Simulation summary

Y3AuZn (space group Cmcm, orthorhombic) was studied in r²SCAN, where its E_f equals -0.5 eV atom⁻¹.
K2Zn2Be2Si3O11 (space group Imma, orthorhombic) (300 K) was studied in r²SCAN, where its lattice thermal conductivity equals 2.6 W/m-K, its phonon thermal conductivity of the isotopically pure crystal equals 2.6 W/m-K, its lattice thermal conductivity at a grain size of 100 nm equals 2.0 W/m-K, its lattice thermal diffusivity (D_lat) equals 1.1 mm²/s, its C_V per unit volume equals 2.28 MJ/(m³ K) and its heat-capacity-weighted anharmonic phonon linewidth as a percentage of frequency equals 2.6.
Y6PTe3S2 (space group C2/m) was studied in r²SCAN+rVV10, where its abs. cross section per particle volume (small sphere in water, 400–700 nm) equals 22 μm²/μm³ and its abs. cross section per particle volume (small sphere in water, 700–1350 nm) equals 11 μm²/μm³.
LaPtZn2Ge (space group Imm2, orthorhombic) was studied in r²SCAN, where its magnitude of C_Q(Ge) equals 28.1 MHz and its highest pure quadrupole resonance frequency of germanium equals 4.66 MHz.
Within r²SCAN, SrHf2N3 (space group Immm) is found to have a density of states at the Fermi level with spin-orbit coupling of 0.28 per eV per atom.
Within r²SCAN, PbCuAsO4 (space group P-1, triclinic) is found to have an effective mass m_n* for electrons 16° away from [110] of 0.57 m_e, an effective mass of electrons at an angle of 29° to the crystallographic a axis of 0.70 m_e and an electron effective mass m_e* at 12° from the (001) normal of 1.4 m_e.
Within r²SCAN+rVV10, ZnCoS2 (space group R3m, rhombohedral) is found to have a calculated VBM–CBM gap of 1.0 eV.
Li4CoMnO6 (space group C2, monoclinic) was studied in r²SCAN+U, where its electron occupation of the 3d subshell per cobalt atom equals 6.9, its barycentre of the filled part of the Co 3d band referenced to the valence band edge E_v equals -3.34 eV, its electron occupation of the 3d subshell per manganese atom equals 4.8, its barycentre of the filled part of the Mn 3d band referenced to the valence band edge E_v equals -3.62 eV, its electron occupation of the 2p subshell per oxygen atom equals 5.1 and its barycentre of the filled part of the O 2p band referenced to the valence band edge E_v equals -2.49 eV.